Rb2PaNp3O12 (P-1) | r2SCAN+U | net magnetic moment 2.00 μB per formula unit
Mn₃Fe₁₃ (P4/mmm, no. 123) | GGA-PBE (remark: another spin order may be lower) | total magnetic moment 31.03 μB/formula unit
PdLi₂H₂ (I4/mmm, no. 139) | r²SCAN | magnetic moment 0.00 μB per formula unit
MnSr₂LiH₆ (Fm3̄m, no. 225) | r2SCAN+rVV10 | magnetic moment per formula unit 0.00 μB
Ga₈SbAs₇ (Pmn2₁, no. 31) | r²SCAN | net magnetic moment 0.00 μB per formula unit
SnSc (Cmcm, no. 63) | r²SCAN | magnetic moment per formula unit 0.00 μB
L10 FePd | LAK (remark: not the ground state) | total magnetic moment per formula unit 0.00 μB
MnTiZr (Imma, no. 74) | r²SCAN | net magnetic moment 0.98 μB per formula unit
La2Ni7 (R-3m) | r²SCAN | net moment 1.33 μB per formula unit
PdSnSe2 (Pmn21) | r²SCAN | magnetic moment 0.00 μB/formula unit
SnZrS₃ (Pnma, no. 62) | r2SCAN+rVV10 | magnetic moment 0.00 μB/formula unit
LiInTeSe (I212121) | r2SCAN+rVV10 | net magnetic moment per formula unit 0.00 μB
Mn₂Cu₂Rb₂Te₃S (C2, no. 5) | LDA (remark: not the ground state) | magnetic moment per formula unit 10.0 μB
LaMn2Os2B4 (P42) | GGA-PBE (remark: another spin order may be lower) | magnetic moment 2.73 μB per formula unit
PdCs₂C₂ (P3̄m1, no. 164) | r²SCAN | net magnetic moment per formula unit 0.00 μB
TiSeF8 (I-4) | r2SCAN+rVV10 | magnetic moment 0.00 μB/formula unit
Al₃CoCr₂ (P4/mmm, no. 123) | GGA-PBEsol (remark: not the ground state) | magnetic moment per formula unit 4.78 μB
MnLiSb (P4₂22, no. 93) | r2SCAN+rVV10 | total spin moment per formula unit 0.00 μB
MoSnSe₅ (P3m1, no. 156) | r2SCAN+rVV10 | magnetic moment 0.00 μB per formula unit
Ir₂BaC (P4/mmm, no. 123) | r²SCAN | total magnetic moment per formula unit 0.00 μB
AlPtCa₂O₆ (P2₁/c, no. 14) | r²SCAN | total magnetic moment 0.00 μB per formula unit
AlNa₃O₂ (P3̄m1, no. 164) | r²SCAN | net moment 0.00 μB per formula unit
SnPbBr₂ (R3̄m, no. 166) | r2SCAN+rVV10 | total magnetic moment 0.00 μB/formula unit
TcCs₅O₄F₂ (Amm2, no. 38) | r2SCAN+rVV10 | net moment 0.00 μB per formula unit